DFT results

At the r2SCAN level, Ba2Bi2MnO6 (No. 44) shows a unit cell volume of 381.9 Å³, a number of formula units Z of 2 and a volume per atom of 17.36 Å³. At the PBEsol level, ordered Sn2.5Ge1.5Pb (No. 8) shows a unit cell volume of 656.4 Å³ and a number of atoms in the cell of 20. At the PBEsol level, Ni3Ag (No. 65) shows a unit-cell volume (Z = 2) of 95.76 Å³ and a volume per atom of 11.97 Å³. According to PBE, L12 scandium trialuminide has a cell volume of 69.07 Å³ and a number of formula units Z of 1. At the r2SCAN level, ZrFeZn4 (No. 216) shows a unit-cell volume (Z = 4) of 353.0 Å³. According to PBE0, ordered Sr2Zn0.5Cd0.5Bi2 (No. 8) has a unit-cell volume of 697.9 Å³ and a number of atoms in the cell of 20. According to PBEsol, tellurium (No. 221) has a unit-cell volume (1 atom) of 31.29 Å³. According to r2SCAN+D4, Te2SeO7 (Pmn21) has a cell volume V of 304.6 Å³ and a number of formula units Z of 2. According to rev-vdW-DF2, sodium tin trifluoride (No. 148) has a unit cell volume (hexagonal axes) of 583.8 Å³ and a number of formula units Z of 6. According to r2SCAN, Cs2Pt3Te2O12 (No. 12) has a volume of the conventional unit cell (38 atoms) of 776.0 Å³ and a volume per atom of 20.42 Å³. According to MACE-MPA-0 (machine-learned potential), Zr3Si3N8 (No. 44) has a unit cell volume of 338.0 Å³ and a number of formula units Z of 2. According to r2SCAN, RhSn2 (Cmce) has a unit cell volume of 492.0 Å³ and a number of formula units Z of 8.